crystal	symmetry	case	theory	result
Sr₂Mg₃Au₆	R3̄c, #167	-	r2SCAN meta-GGA	energy above hull 41 meV/atom; cohesive energy 3.32 eV/atom; states at Fermi level 0.35 per eV per atom; unenhanced Sommerfeld coefficient 9.2 mJ/(mol K²); density 9.75 g/cm³; formation energy with spin-orbit coupling -0.663 eV/atom
YRh₄Si₂	Pnma, #62	-	r2SCAN meta-GGA	energy above hull 8 meV/atom; cohesive energy 6.03 eV/atom; states at Fermi level 0.35 per eV per atom; unenhanced Sommerfeld coefficient 5.81 mJ/(mol K²); density 8.93 g/cm³
TaWAs₂	Imm2, #44	-	r2SCAN meta-GGA	lowest optical phonon at the zone centre (negative if imaginary) 119.5 cm⁻¹; mean linear thermal expansion coefficient at 300 K 6.214 10⁻⁶/K; mean Grüneisen parameter at 300 K 1.610; heat capacity at constant pressure at 300 K 94.80 J/(mol K); entropy at 298.15 K 126.00 J/(mol K)
InGeO₃	P3̄1m, #162	-	r2SCAN meta-GGA	vibrational entropy (50 K) 7.0 J/(mol K); vibrational entropy (100 K) 24.5 J/(mol K); vibrational entropy (200 K) 64.5 J/(mol K); vibrational entropy (298 K) 98.5 J/(mol K); vibrational entropy (600 K) 173.5 J/(mol K); vibrational entropy (1000 K) 234.0 J/(mol K)
LaRhCo₂	R3̄m, #166	-	PBEsol+DMFT	electronic heat capacity coefficient γ 51.28 mJ/(mol K²)
Mg2GaSn3	P4/mmm	-	r2SCAN meta-GGA	energy above hull 178 meV/atom; cohesive energy 2.63 eV/atom; states at Fermi level 0.43 per eV per atom; unenhanced Sommerfeld coefficient 6.12 mJ/(mol K²); density 5.61 g/cm³; formation energy with spin-orbit coupling 0.044 eV/atom
TiCo₂	P6₃/mmc, #194	-	r2SCAN meta-GGA	energy above hull 50 meV/atom; cohesive energy 4.93 eV/atom; states at Fermi level 1.09 per eV per atom; unenhanced Sommerfeld coefficient 7.74 mJ/(mol K²); density 7.37 g/cm³
CaLa₃S₄	Cmmm, #65	-	r2SCAN meta-GGA	energy above hull 35 meV/atom; cohesive energy 5.62 eV/atom; states at Fermi level 0.44 per eV per atom; unenhanced Sommerfeld coefficient 8.40 mJ/(mol K²); density 4.87 g/cm³
C₄H₆CdO₂S₄	C2/c, #15	-	r2SCAN+rVV10	isochoric heat capacity (50 K) 63 J/(mol K); isochoric heat capacity (100 K) 122 J/(mol K); isochoric heat capacity (200 K) 184 J/(mol K); isochoric heat capacity (298 K) 221 J/(mol K); isochoric heat capacity (600 K) 299 J/(mol K); isochoric heat capacity (1000 K) 352 J/(mol K)
Rh5Pt4	I4/mmm	-	r2SCAN meta-GGA	energy above hull 5 meV/atom; cohesive energy 5.57 eV/atom; states at Fermi level 1.60 per eV per atom; unenhanced Sommerfeld coefficient 34.02 mJ/(mol K²); density 16.58 g/cm³; formation energy with spin-orbit coupling -0.025 eV/atom
Co₂NiRh₃	Cmmm, #65	-	r2SCAN meta-GGA	energy above hull 42 meV/atom; cohesive energy 5.05 eV/atom; states at Fermi level 0.94 per eV per atom; unenhanced Sommerfeld coefficient 13.26 mJ/(mol K²); density 10.65 g/cm³
Ca2NF	R-3m	-	PET-OMAD-S (machine-learned potential)	entropy at 298.15 K 94.16 J/(mol K)
W2VS5Te	P3m1	on the lattice of W2ZrS5Te	PBEsol+DMFT	electronic heat capacity coefficient γ 15.660 mJ/(mol K²)
Ti₂RhAuAl₂	P6̄m2, #187	-	r2SCAN meta-GGA	energy above hull 57 meV/atom; cohesive energy 4.91 eV/atom; states at Fermi level 0.47 per eV per atom; unenhanced Sommerfeld coefficient 6.66 mJ/(mol K²); density 7.99 g/cm³; formation energy with spin-orbit coupling -0.693 eV/atom
Ca3Cu	Pnma	-	r2SCAN meta-GGA	energy above hull 28 meV/atom; cohesive energy 2.57 eV/atom; states at Fermi level 0.87 per eV per atom; unenhanced Sommerfeld coefficient 8.24 mJ/(mol K²); density 2.34 g/cm³
CaYPd₂Al₄	Amm2, #38	-	r2SCAN meta-GGA	energy above hull 12 meV/atom; cohesive energy 4.36 eV/atom; states at Fermi level 0.46 per eV per atom; unenhanced Sommerfeld coefficient 8.72 mJ/(mol K²); density 4.81 g/cm³